r2SCAN+rVV10 run on Ag₂SiO₃ (010) (P2₁2₁2₁) covered by TaSi₂ (101̄0) (P6₄22) (remark: this method failed a lab check: work of separation) finished: work of separation = 2.72 J/m²
DFT-r2SCAN run on Ca₃BaS₄ (space group Cmmm) finished: lowest optical phonon at the zone centre (negative if imaginary) = 91.34 cm⁻¹, mean electronic relative permittivity = 4.588, long-wavelength refractive index (mean over directions) = 2.142
DFT-HSE06 run on InGa2NSb2 (space group Cm) (remark: doubtful: it includes the strain energy of another functional's geometry) finished: formation energy = 0.01 eV per atom
r2SCAN+rVV10 shifted to the HSE06 gap run on MgSr₂P₂ (space group Ibam) finished: refractive index at long wavelengths = 2.63, electronic permittivity = 6.92, refractive index at 589 nm = 3.01, birefringence at long wavelengths = 0.069, birefringence at 589 nm = 0.246, onset of direct absorption at 1 per μm = 2.02 eV
PBEsol+DMFT run on NbRb₃SeTe₃ (space group R3m), biaxial ε_∥ = -2.4%, (0001) plane finished: calculated band gap = 1.32 eV
r2SCANh run on rutile magnesium difluoride, initial symmetry Pnnm finished: calculated smallest direct gap = 9.191 eV; vs measured: optical gap = 11.8 eV (single crystal)
HSE06 with spin–orbit coupling run on BiAg₂LaO₂Se₂ (space group P4mm) finished: undoped Seebeck coefficient (600 K) = -477 μV/K, undoped Seebeck coefficient (900 K) = -341 μV/K
r2SCANh run on MoBO3 (space group R-3c) finished: largest atomic moment = 1.77 μB, magnetisation = 0.00 T, lead of parallel spins over the best other order = -26 meV per magnetic atom
DFT-r2SCAN run on FeMn₅ (space group Cmmm) finished: density = 6.93 g/cm³
r2SCAN+D4 run on BaLi₂SiS₄ (space group I4̄2m) (remark: without LO-TO splitting) finished: highest zone-center phonon = 513 cm⁻¹
DFT-r2SCAN run on Cd₃Tl₂Te₄(001) surface (space group Ibam) finished: surface energy = 0.13 J/m²
DFT-r2SCAN run on Ni₂SrF₆ (space group C2/m) finished: magnetic moment = 0.44 μB per atom